wurtzite CdTe [P6₃mc, no. 186] was studied in PET-OMAD-S (machine-learned potential), where its lowest optical phonon frequency at Γ (imaginary shown as negative) equals 27.40 cm^-1.
Within SevenNet-0 (machine-learned potential), the beryllium tungsten oxide BeWO₄ [F4̄3m, no. 216] is found to have a lowest optical phonon frequency at Γ (imaginary shown as negative) of -36.64 cm^-1.